Computed values

PdCd2Rb3F9 (space group No. 164) was studied in r²SCAN, where its maximum spin moment within an atomic sphere equals 1.40 μ_B.

Within r2SCAN shifted to the HSE06 gap, SnCuYSe2S (space group No. 63) is found to have a refractive index n along [100] at λ = 589 nm of 3.88, a refractive index nb at 589 nm of 3.75 and a c-axis refractive index at 589 nm of 3.70.

W-site Ni (6-fold site) in W2As3 (space group No. 12) (1 out of 12) was studied in r2SCAN+rVV10 (remark: doubtful: it includes the strain energy of another functional's geometry), where its energy of substitution equals 0.59 eV.

GaCo3Fe2 (space group No. 164) was studied in r²SCAN, where its net magnetization equals 1.67 μB per atom.

Within r²SCAN, VRhKS3 (space group No. 11) is found to have an electron effective mass m* of 4.70 m_0.

Within r2SCAN+U+rVV10, TiTaF7 (space group Fmmm) is found to have a V/N of 15.6 Å³ per atom.

Within r²SCAN, AlB2-type scandium diboride is found to have a lattice parameter a of 3.143 Å and a c-axis length of 3.524 Å. When ScB2 (P6/mmm) is measured, a = 3.148 Å (AlB2 type, X-ray powder diffraction).

Within r2SCAN with HSE06 band edges, Ca-site La in TiZrCa2Si2O10 (space group No. 2) (growth conditions giving the lowest defect formation energy) (remark: further charges may be stable) is found to have an energy of defect formation with the Fermi level at the gap centre of -1.19 eV.

Within PBEsol, VCu3SSe3 (space group No. 160) is found to have an E_form of -0.51 eV per atom.

Pd3Zn (space group No. 194) was studied in HSE06 (remark: doubtful: it includes the strain energy of another functional's geometry), where its E_form equals -0.42 eV per atom.

Within r2SCAN+rVV10, C6H12CaO14P2 (space group P-1) is found to have a single-crystal elastic constant C24 of -5.0 GPa, a single-crystal elastic constant C25 of 2.9 GPa, a single-crystal elastic constant C26 of 2.3 GPa, a single-crystal elastic constant C34 of -2.7 GPa, a single-crystal elastic constant C35 of -9.6 GPa and a single-crystal elastic constant C36 of -1.9 GPa.

Ir4SrSi3 (space group No. 123) was studied in r²SCAN, where its bulk modulus K equals 138 GPa.

Within r²SCAN, La4MgIn3 (space group I4/mmm) is found to have a volume-normalised absorption cross-section of a small spherical particle in water over 400–700 nm of 17 μm²/μm³ and a volume-normalised absorption cross-section of a small spherical particle in water over 700–1350 nm of 4.6 μm²/μm³.

AlAgSeS (space group No. 24) was studied in r²SCAN, where its distance to the convex hull equals 4 meV/atom, its energy of cohesion equals 3.81 eV per atom and its volumetric mass density equals 4.47 g/cm3.

Ta2MnSe4 (space group C2/m) (spins up-up-down) was studied in LDA, where its net magnetization equals 0.22 μB per atom.

Within r²SCAN, a (110) slab of Cu8Ge (space group No. 139) is found to have a surface energy γ of 1.49 J m-2.

La6Co3Zn (space group P21/m) was studied in r²SCAN, where its zinc electric field gradient (Vzz) equals 3.10 ×10²¹ V/m², its electric field gradient asymmetry η at the zinc nucleus equals 0.85, its magnitude of the Zn quadrupole coupling constant equals 9.15 MHz and its highest pure quadrupole resonance frequency of zinc equals 2.48 MHz.

Within HSE06+SOC, In0.25Ga0.75P0.9375Sb0.0625/Ge on GaAs(110) (remark: this method failed a lab check: barrier for electrons) is found to have a CBO (Ge − In0.25Ga0.75P0.9375Sb0.0625) of -0.249 eV.

Within r2SCAN+U, MnZn3O4 (space group No. 121) is found to have an electron effective mass mn* (density of states) of 0.21 m_0, a conduction-band effective DOS at room temperature of 2.4e+18 cm⁻³, an energy separation to the next conduction band of the same spin of 3.61 eV, a mh* of 2.1 m_0, a mdh* of 4.5 m_0 and a Nv at room temperature of 2.4e+20 cm⁻³.

A (11-20) slab of Zn2YBaGe2 (space group No. 164) (film 4.2 angstroms in thickness) was studied in HSE06, where its theoretical band gap Eg equals 0.00 eV.

Within r²SCAN, La-site B in a-La2O3 (mean over sites, Fermi level at the valence band's top, against α-rhombohedral B and double hcp La) (remark: the same calculation in HSE06 failed its lab check; a learned potential made the glass) is found to have an E_form for charge state +1 of 2.32 eV, an E_form for charge state 0 of 2.47 eV and an E_form for charge state -1 of 5.70 eV.

Within rev-vdW-DF2, AgAs (space group No. 164) (remark: doubtful: it includes the strain energy of another functional's geometry) is found to have an E_form of 0.22 eV per atom.

Nb2Si (space group P-62m) was studied in r²SCAN, where its average imaginary part of the interband relative permittivity (800–2500 nm) equals 35.

amorphous Sr0.6P0.4O1.6 on GaN was studied in dielectric-dependent PBE0 (remark: a learned potential made the glass), where its theoretical Eg (insulator) equals 7.02 eV.

Within r²SCAN, Ag3MgSr2As4 (space group No. 115) is found to have an interband ε2 at 3 eV of 11 and an interband ε2 at 5 eV of 7.6.

SrGe2VO7 (space group No. 5) was studied in r2SCAN+U, where its minimum Ge–O interatomic distance equals 1.72 Å, its minimum V–O interatomic distance equals 1.83 Å and its minimum Sr–O interatomic distance equals 2.39 Å.

Ti vacancy in TiGeO4 (space group Cmmm) (in the growth that favours it most) was studied in r2SCAN with HSE06 band edges, where its defect formation energy of the 0 charge state for EF at the valence band edge equals 7.03 eV, its defect formation energy of the -1 charge state for EF at the valence band edge equals 8.46 eV and its defect formation energy of the -4 charge state for EF at the valence band edge equals 11.74 eV.

MnGe2SeTe2 (space group No. 156) was studied in rVV10 (remark: not the ground state), where its net magnetization equals 0.83 μB per atom.

SnSc2S4 (space group No. 227) was studied in HSE06, where its theoretical direct gap Eg^dir equals 1.66 eV, its volumetric mass density equals 3.30 g/cm3 and its E_compound − E_competing phases equals 87 meV/atom.

A (001) slab of W7Ta (space group No. 123) (outermost layer a half layer of TaW, subsurface 2 W) was studied in r²SCAN, where its WF equals 3.73 eV.

Hg3CdSSeTe2 (space group No. 8) was studied in r2SCAN0+SOC, where its V/N equals 30.4 Å³ per atom.

Au4HfMg (space group No. 12) was studied in r²SCAN, where its optical reflectivity R at 450 nm equals 45 %, its optical reflectivity R at 550 nm equals 49 %, its optical reflectivity R at 633 nm equals 50 % and its optical reflectivity R at 650 nm equals 49 %.